At the r2SCAN+rVV10 level, TiMnIr2 (No. 225) shows a mass per unit volume of 14.10 g/cm³, an E_compound − E_competing phases of -49 meV atom⁻¹, a cohesive energy of 6.66 eV atom⁻¹ and an electronic density of states at the Fermi level N(EF) of 0.11 per eV per atom.

At the r²SCAN level, CsSnAs (P63mc) shows a mass per unit volume of 4.99 g/cm³, an E_compound − E_competing phases of 18 meV atom⁻¹ and a cohesive energy of 2.73 eV atom⁻¹.

At the r2SCAN+rVV10 level, CsScCl3 (P63/mmc) shows a mass per unit volume of 3.38 g/cm³, an E_compound − E_competing phases of 4 meV atom⁻¹, a cohesive energy of 4.16 eV atom⁻¹ and an electronic density of states at the Fermi level N(EF) of 0.24 per eV per atom.

At the PBE level, CsLa2Bi (I4/mmm) (no spin) shows a mass per unit volume of 5.10 g/cm³, a cohesive energy of 3.36 eV atom⁻¹ and an electronic density of states at the Fermi level N(EF) of 1.40 per eV per atom.